Computed values

Task: estimate the r2SCAN+rVV10 result for ordered Cd0.25Zn0.75Se (No. 38) (temperature: 300 K).
Answer: median phonon mean free path for heat conduction 74 nm, thermal-conductivity-weighted median phonon group velocity 2.0 km s⁻¹ and τ_median of heat-conducting phonons 37 ps

Q: What does r²SCAN give for Ba2PN3 (No. 2) (temperature: 600 K)?
A: The median phonon mean free path for heat conduction is 5.0 nm, the thermal-conductivity-weighted median phonon group velocity is 2.5 km s⁻¹ and the τ_median of heat-conducting phonons is 2.0 ps.

Q: What does r2SCAN+U give for double perovskite Ba2NiMoO6 (No. 225) (temperature: 600 K)?
A: The median phonon mean free path for heat conduction is 13 nm, the thermal-conductivity-weighted median phonon group velocity is 3.0 km s⁻¹ and the τ_median of heat-conducting phonons is 4.6 ps.

Task: estimate the r2SCAN+U result for perovskite YTiO3 (temperature: 300 K).
Answer: median phonon mean free path for heat conduction 31 nm, thermal-conductivity-weighted median phonon group velocity 3.5 km s⁻¹ and τ_median of heat-conducting phonons 8.1 ps

Task: estimate the r²SCAN result for Ca2PdNbO6 (No. 11) (temperature: 300 K).
Answer: median phonon mean free path for heat conduction 26 nm, thermal-conductivity-weighted median phonon group velocity 3.3 km s⁻¹ and τ_median of heat-conducting phonons 6.8 ps

Q: What does r²SCAN give for Sr3TiGe2O9 (No. 164) (temperature: 600 K)?
A: The median phonon mean free path for heat conduction is 5.2 nm, the thermal-conductivity-weighted median phonon group velocity is 3.8 km s⁻¹ and the τ_median of heat-conducting phonons is 1.7 ps.

Task: estimate the r²SCAN result for SrGe2P2 (P42mc) (at 600 K).
Answer: median phonon mean free path for heat conduction 15 nm, thermal-conductivity-weighted median phonon group velocity 2.7 km s⁻¹ and τ_median of heat-conducting phonons 4.0 ps

Q: What does r²SCAN give for SrMgGe (No. 62) (temperature: 600 K)?
A: The median phonon mean free path for heat conduction is 11 nm, the thermal-conductivity-weighted median phonon group velocity is 2.6 km s⁻¹ and the τ_median of heat-conducting phonons is 4.4 ps.